AMSET without the carriers' screening of phonons (r2SCAN's bands fitted to HSE06's, with spin-orbit coupling) run on olivine-type Mg2SiS4 [Pnma] finished: AMSET-calculated electron mobility μe at 600 K = 16 cm²/Vs, peak n-type thermoelectric power factor S²σ at 600 K from AMSET = 3.2 μW/(cm K²), n-type Seebeck coefficient S (10¹⁹ cm⁻³, 600 K, AMSET) = -291 μV K⁻¹, maximum n-type thermoelectric figure of merit at 600 K for an assumed κL = 0.15, AMSET-calculated n-type mobility at 600 K along the axis with the second-highest mobility = 19 cm²/Vs, electron POP scattering rate at 600 K (undoped crystal) = 222.0 per ps